First-principles data

At the r²SCAN level, HoV6Sn6 [P6/mmm] shows a shear modulus of 88.2 GPa, a Young's modulus of 216 GPa, a Poisson ratio of 0.22, a density of 8.23 g/cm³, a hydrostatic bulk modulus of 129 GPa and a universal anisotropy index of 0.05.

At the r²SCAN level, Sr4Al6O12S [I-43m] shows a shear modulus of 33 GPa and a Young's modulus of 87 GPa.